{"compound": "orthorhombic Ba2PtO4", "space_group": "No. 65", "method": "DFT (r2SCAN)", "lowest zone-center optical phonon frequency (negative if imaginary) [1/cm]": 65.51}
{"compound": "monoclinic BiMnFeCmO6", "space_group": "No. 4", "method": "r2SCAN+U", "3d-projected electron count per Fe site in the occupied bands": 6.1, "Fe 3d-band center vs. VBM (occupied states) [eV]": -3.57, "Cm 6d orbital occupancy per atom": 1.2, "ε_6d − E_VBM (Cm, occupied states) [eV]": -4.36, "Cm 5f orbital occupancy per atom": 7.1, "ε_5f − E_VBM (Cm, occupied states) [eV]": -1.79}